First-principles data

Mn2Sc3AlO8 [P4332] by r²SCANh -> cell volume 647.9 Å³, number of atoms in the cell 56, volume per atom 11.57 Å³
YNiGe₂ [No. 63] by PBEsol -> cell volume (Z = 4) 276.0 Å³, volume per atom 17.25 Å³
Nb₂Os [No. 139] by r2SCAN -> cell volume (6 atoms) 100.0 Å³
GeSi₅C₂ [No. 25] by PET-OMAD-S (machine-learned potential) -> cell volume 118.0 Å³, number of formula units Z 1
MgRh₂In [No. 225] by TM -> cell volume (Z = 4) 247.8 Å³, volume per atom 15.49 Å³
Zr₃Ti₂N₅ [No. 71] by PET-MAD-S 1.6 (machine-learned potential) -> cell volume 223.3 Å³, number of formula units Z 2
SrCo6O11 [P63/mmc] by r2SCAN -> cell volume 336.6 Å³, number of formula units Z 2, volume per atom 9.350 Å³
TaVIr₂Si₂ [No. 6] by r2SCAN -> cell volume 394.1 Å³, number of formula units Z 4